DFT results

Calculations on trigonal MoSTe [P3m1] with PBE+D3(BJ) yield a cell volume (Z = 4) of 243.9 Å³.

Calculations on cubic KLiS [F-43m] with PET-OMAD-S (machine-learned potential) yield a cell volume of 304.4 Å³, a number of formula units Z of 4 and a volume per atom of 25.37 Å³.

With MACE-MPA-0 (machine-learned potential), we obtain for trigonal ZrTa3Nb4N8 [P3m1] a cell volume (16 atoms) of 175.3 Å³ and a volume per atom of 10.96 Å³.

With r²SCAN+rVV10, we obtain for C4H20B4Cl2N2O6 [P-1] a cell volume (38 atoms) of 347.9 Å³ and a volume per atom of 9.156 Å³.